First-principles data

MACE-MPA-0 (machine-learned potential) run on BaSrAl4O8 (space group P-31m) finished: GH = 47.60 GPa, Young's modulus E in the Hill approximation = 122.1 GPa, elastic constant C11 = 178.9 GPa, elastic constant C12 = 81.96 GPa, elastic constant C13 = 45.97 GPa, elastic constant C33 = 149.4 GPa
MACE-MPA-0+D3(BJ) (machine-learned potential) run on CaPbCdO2Cl2 (space group Cm) finished: GH = 18.80 GPa, Young's modulus E in the Hill approximation = 49.47 GPa, ν (Hill average) = 0.316, polycrystalline longitudinal sound velocity = 3.648 km s⁻¹, isotropic aggregate VS = 1.892 km s⁻¹, θD from the mean sound velocity = 228.9 K